* V4Sn2CN (P-3m1): r²SCAN ε_1 at 633 nm 2.8, dielectric loss factor ε″ at 633 nm wavelength 19
* Ca2Rh4InSb3 (P-4m2): r²SCAN ε_1 at 633 nm -3.9, dielectric loss factor ε″ at 633 nm wavelength 12
* Sc3CoSn (P6_3/mmc): r²SCAN ε_1 at 633 nm 6.3, dielectric loss factor ε″ at 633 nm wavelength 23
* HfZrCSe (P6_3mc): r²SCAN ε_1 at 633 nm -1.9, dielectric loss factor ε″ at 633 nm wavelength 12